Calculated properties

Calculations on Gd-155 Moessbauer spectrometry of Gd2Mn3Sb4S12 (space group No. 2) with r2SCAN yield a Gd isomer shift relative to the SmPd3 source of 0.60 mm/s, a quadrupolar coupling constant at the Gd nucleus of -2.48 mm/s, a main component V_zz of the EFG tensor at Gd of -5.64 ×10²¹ V/m² and an asymmetry parameter of the electric field gradient at Gd of 0.57.